formula & case & theory & r2SCAN work of adhesion to Cu(001) [J m⁻²] & wetting ratio with the copper (001) surface calculated using the r²SCAN meta-GGA & interface energy γ$_{int}$ with the (001) face of copper from r²SCAN [J m⁻²] \\
\hline
CsCl-type TiFe & partner: Cu(001), face: (2 1 1) & DFT-r2SCAN & 3.38 & 0.969 & 1.56 \\